We ran HSE06 on a randomly mixed alloy of Y<sub>0.5</sub>Bi<sub>0.5</sub>F<sub>3</sub> (Pnma) and found that its calculated band gap is 6.83 eV.
When BaCeCuSeS<sub>2</sub> (Cmcm) is calculated with r²SCAN+rVV10, the mean electron mass is 0.76 electron masses.
When BaCuPuS<sub>3</sub> (Cmcm) is calculated with r²SCAN, the hole mass (along c) is 0.46 m_e, the hole mass (along a) is 1.2 m_e and the hole mass (along b) is 7.0 m_e.
We ran r²SCAN on SrAg<sub>2</sub>GeS<sub>4</sub> (I222) and found that its energy of formation is -0.91 eV per atom.